First-principles data

RbNa2TiF6 (Pnnm, orthorhombic) by r²SCAN+U => ΔE to next VB (same spin) 0.00 eV